DFT results

Task: estimate the r²SCAN result for hexagonal CaGa$_{2}$P$_{2}$ [P6$_{3}$/mmc, no. 194].
Answer: averaged LO-phonon energy E$_{LO}$ 41 meV

Q: What does GGA-PBEsol give for the (001) surface of Gd2S3 [Pnma] (7.5 Å film)?
A: The largest atomic spin magnetic moment is 6.922 Bohr magnetons.